Simulation summary

trigonal CuRh₃Fe₂ (P-3m1)
functional: r2SCAN
mean atoms-in-molecules (AIM) basin volume for Fe: 10.1 Å3
mean atoms-in-molecules (AIM) basin volume for Rh: 16.0 Å3
mean atoms-in-molecules (AIM) basin volume for Cu: 10.7 Å3

triclinic C₁₅H₁₂N₄O₄ (P-1)
functional: r2SCAN+rVV10
mean atoms-in-molecules (AIM) basin volume for C: 8.8 Å3
mean atoms-in-molecules (AIM) basin volume for H: 4.9 Å3
mean atoms-in-molecules (AIM) basin volume for O: 18.1 Å3
mean atoms-in-molecules (AIM) basin volume for N: 13.5 Å3

triclinic Ta₈Sr₂₄O₄₃ (P1)
functional: r2SCAN
VB1–VB2 splitting in the spin channel of the VBM: 0.25 eV

ScTaSbO6 (P42nm)
functional: r2SCAN
unscreened intraband plasma energy: 1.73 eV
lowest bulk plasmon energy: 1.11 eV
photon-energy span of the clear window above the plasmon: 0.63 eV
solar absorptance of an opaque sample: 77 %
visible light transmission (VLT) through a 10 nm film: 68 %
width of the energy range where the principal components of Re ε differ in sign: 0.00 eV

L12 Al₃Y, n-type carriers
functional: r2SCAN + SOC
remark: The undoped crystal's own electrons and holes change the coefficient by 10 μV/K or more up to 10²¹ per cm³ at 300 K, up to 10²¹ at 600 K and up to 10²¹ at 900 K, and the second set's often at heavier doping and lower temperature too. Those values hang on the overlap, and on giving electrons and holes the same relaxation time. r2SCAN can close a real gap. HSE06 gives these bands no gap
Seebeck coefficient α for a doping density of 1e+18/cm³ at 300 K: 0 uV/K
Seebeck coefficient α for a doping density of 1e+19/cm³ at 300 K: 0 uV/K
Seebeck coefficient α for a doping density of 1e+20/cm³ at 300 K: 0 uV/K
Seebeck coefficient α for a doping density of 1e+21/cm³ at 300 K: 0 uV/K

Ti3Ni12Zn (P4/mmm)
functional: r2SCAN + SOC
spin contribution to the magnetization: 0.07 T

a-Si₀.₈Al₀.₂OxNy (N/(N+O) = 0.1)
functional: r2SCAN
remark: a learned potential made the glass
ΔE_form: -2.707 eV/atom

orthorhombic MnCuSbS₄ (Imma), 600 K
functional: r2SCAN
100 × F_cubic/F_harmonic at classical thermal displacements: 30
% of heat-carrying phonon scattering from 4ph processes: 12
percentage of κ_lat carried by phonon coherences: 15

rhombohedral AlCu₃Pt (R3m), neutral Cu vacancy (V_Cu) (next to 3 Al and 9 Cu), pure-element reservoirs, 35-atom supercell
functional: HSE06
remark: doubtful: it includes the strain energy of another functional's geometry
defect formation enthalpy ΔH_f: 1.14 eV

defect chalcopyrite Al₂CdS₄ (I-4)
functional: r2SCAN
single-crystal elastic constant C11: 64.2 GPa
single-crystal elastic constant C12: 29.3 GPa
single-crystal elastic constant C13: 37.2 GPa
single-crystal elastic constant C33: 60.0 GPa
single-crystal elastic constant C44: 34.6 GPa
single-crystal elastic constant C66: 30.5 GPa

La3Ag3Ga8 (Immm)
functional: r2SCAN
shear modulus: 42.7 GPa
Young's modulus of elasticity: 108 GPa
Poisson's ratio (μ): 0.27
density ρ: 7.52 g/cc
bulk modulus of elasticity: 76.7 GPa
elastic anisotropy index Aᵁ: 0.44

L10-ordered MnIr, +2.25% [001] uniaxial strain, lateral dimensions fixed
functional: HSE06
computed VBM–CBM gap: 0.00 eV